{"formula": "tetragonal Ba8ZrTi7O24", "sg": "#107", "xc": "DFT (r2SCAN)", "field gradient Vzz (Zr) [×10²¹ V/m²]": 4.52, "field gradient's asymmetry (Zr)": 0.00, "quadrupole coupling size (Zr) [MHz]": 19.2, "highest NQR line (Zr) [MHz]": 5.77}
{"formula": "ZrPdAu4", "sg": "C2/m", "xc": "DFT (r2SCAN)", "field gradient Vzz (Zr) [×10²¹ V/m²]": 5.95, "field gradient's asymmetry (Zr)": 0.05, "quadrupole coupling size (Zr) [MHz]": 25.3, "highest NQR line (Zr) [MHz]": 7.59, "field gradient Vzz (Pd) [×10²¹ V/m²]": 16.2, "field gradient's asymmetry (Pd)": 0.13}
{"formula": "C7H14ClN10O6Sm", "sg": "P-1", "xc": "r2SCAN+rVV10", "field gradient Vzz (Cl) [×10²¹ V/m²]": -3.53, "field gradient's asymmetry (Cl)": 0.96, "quadrupole coupling size (Cl) [MHz]": 6.98, "highest NQR line (Cl) [MHz]": 3.99}
{"formula": "monoclinic La2Cu7Al3", "sg": "#10", "xc": "DFT (r2SCAN)", "field gradient Vzz (La) [×10²¹ V/m²]": 3.82, "field gradient's asymmetry (La)": 0.28, "quadrupole coupling size (La) [MHz]": 19.0, "highest NQR line (La) [MHz]": 4.05}
{"formula": "monoclinic Bi2Sn4Se7", "sg": "#12", "xc": "r2SCAN+rVV10", "field gradient Vzz (Bi) [×10²¹ V/m²]": 4.79, "field gradient's asymmetry (Bi)": 0.21, "quadrupole coupling size (Bi) [MHz]": 48.9, "highest NQR line (Bi) [MHz]": 8.12}
{"formula": "orthorhombic Sr6MgAu", "sg": "#38", "xc": "DFT (r2SCAN)", "field gradient Vzz (Mg) [×10²¹ V/m²]": 1.20, "quadrupole coupling size (Mg) [MHz]": 5.79, "highest NQR line (Mg) [MHz]": 1.73}
{"formula": "monoclinic Cs2Hg2ThS5", "sg": "#13", "xc": "r2SCAN+rVV10", "field gradient Vzz (Cs) [×10²¹ V/m²]": 7.96, "field gradient's asymmetry (Cs)": 0.99, "quadrupole coupling size (Cs) [MHz]": 0.660, "highest NQR line (Cs) [MHz]": 0.127, "field gradient Vzz (Th) [×10²¹ V/m²]": -13.9, "field gradient's asymmetry (Th)": 0.84}
{"formula": "triclinic Ba2Cu2AlF12", "sg": "#2", "xc": "DFT (r2SCAN)", "field gradient Vzz (Ba) [×10²¹ V/m²]": -2.60, "field gradient's asymmetry (Ba)": 0.90, "quadrupole coupling size (Ba) [MHz]": 14.9, "highest NQR line (Ba) [MHz]": 8.37, "field gradient Vzz (Cu) [×10²¹ V/m²]": 7.67, "field gradient's asymmetry (Cu)": 0.25}